DFT results

1. cubic ZrN, dilute hafnium incorporated on the zirconium sublattice: r2SCAN meta-GGA dissolution energy at saturation 0.19 eV, relaxation volume ΔV_rel -0.9 Å³ per solute atom, strongest solute–vacancy binding energy among neighboring sites 0.04 eV
2. B2 GaCo, Sr in dilute solid solution: r2SCAN meta-GGA (remark: it replaces Ga) dissolution energy at saturation 5.05 eV, relaxation volume ΔV_rel 16.0 Å³ per solute atom
3. orthorhombic Co2Si, S in dilute solid solution: r2SCAN meta-GGA (remark: it replaces Si) dissolution energy at saturation 1.31 eV, relaxation volume ΔV_rel 0.5 Å³ per solute atom
4. BaNb4O6 (space group P4/mmm), dilute Co solute: r2SCAN meta-GGA (remark: it replaces Nb) dissolution energy at saturation 1.89 eV, relaxation volume ΔV_rel -6.0 Å³ per solute atom, magnetic moment of the solute atom 1.7 μB
5. niobium arsenide NbAs (space group No. 109), Ba in dilute solid solution: r2SCAN meta-GGA (remark: it replaces Nb) dissolution energy at saturation 5.65 eV, relaxation volume ΔV_rel 24.6 Å³ per solute atom
6. ScZrMo4 (space group F-43m), dilute Cu solute: r2SCAN meta-GGA (remark: it replaces Mo) dissolution energy at saturation 1.08 eV, relaxation volume ΔV_rel -4.0 Å³ per solute atom
7. CaLa2Mg3 (space group P4/mmm), dilute Nb solute: r2SCAN meta-GGA (remark: it replaces Mg) dissolution energy at saturation 1.18 eV, relaxation volume ΔV_rel -7.4 Å³ per solute atom, magnetic moment of the solute atom 2.1 μB
8. orthorhombic Cr2B, Mn in dilute solid solution: r2SCAN meta-GGA (remark: it replaces Cr) dissolution energy at saturation 0.04 eV, relaxation volume ΔV_rel 0.9 Å³ per solute atom, magnetic moment of the solute atom 2.1 μB